First-principles data

Compound; Symmetry; Method; Remark; Result
MgMnF6; No. 149; WC; another spin order may be lower; net moment m per formula unit 3.00 Bohr magnetons
Co2FeGa; No. 123; DFT-r2SCAN; -; net magnetic moment 0.00 μB/formula unit